## rhombohedral U3LiK3S8 in No. 166
r²SCAN+rVV10 results
magnetic moment: 0.4 μB/atom

## Ca3SnTe4 in Pm-3m
r²SCAN+rVV10 results
magnetic moment: 0.0 μB/atom

## CrVO3 in P1
r²SCAN+U results
magnetic moment: 0.2 μB/atom

## Na2CuTiO4 in P-1
r²SCANh results
remark: the magnetic order is undecided
magnetic moment: 0.0 μB/atom

## monoclinic Zr2CrTl2Se6 in No. 12
r²SCAN+rVV10 results
magnetic moment: 0.0 μB/atom

## GdNbO4 in I41/a, (001) surface, 11.0 Å film
HSEsol results
magnetic moment: 1.2 μB/atom

## tetragonal ScIrBa2O6 in No. 139
HSE06 results
magnetic moment: 0.2 μB/atom

## rhombohedral Zn2Ni5Ce2 in No. 166
r²SCAN results
magnetic moment: 0.1 μB/atom

## L10 CoNi in P4/mmm, 1 + 1 superlattice
PBEsol+SOC results
magnetic moment: 1.1 μB/atom
experiment: Co0.5Ni0.5 (alloy, Fm-3m): saturation moment per atom 1.14 μB

## monoclinic CuGdS2 in No. 14
r²SCAN results
magnetic moment: 0.0 μB/atom

## hexagonal Zn2Co3La in No. 191
r²SCAN results
magnetic moment: 0.7 μB/atom

## LiGaTeS in Pna21
r²SCAN+rVV10 results
magnetic moment: 0.0 μB/atom

## monoclinic Cr6C in No. 12
r²SCAN results
magnetic moment: 0.3 μB/atom

## tetragonal FeSb2O6 in No. 136
r²SCAN+U results
magnetic moment: 0.0 μB/atom

## tetragonal Zn2NiFe in No. 123, (110) slab, 5.5 Å thick
HSE12s results
magnetic moment: 0.9 μB/atom

## orthorhombic Ni14Pt2CoMnPd6 in No. 42
r²SCAN results
magnetic moment: 0.8 μB/atom

## rhombohedral PaAc3K4S8 in No. 166
r²SCAN+rVV10 results
magnetic moment: 0.0 μB/atom

## Nb2VO6 in P42/mnm
r²SCAN results
magnetic moment: 0.0 μB/atom

## Mg7Tl2 in P-31m
r²SCAN results
magnetic moment: 0.0 μB/atom

## tetragonal Zn2EuPN4 in No. 121
r²SCAN results
magnetic moment: 0.8 μB/atom

## cubic SnRh2Cr in No. 225
HSE06 results
magnetic moment: 1.0 μB/atom

## CoPaO4 in P4/nbm
r²SCAN+U results
magnetic moment: 0.0 μB/atom

## cubic Mn4CrNb in No. 216
r²SCAN results
magnetic moment: 0.0 μB/atom

## HfNb2Co9 in R-3m
r²SCAN results
magnetic moment: 1.1 μB/atom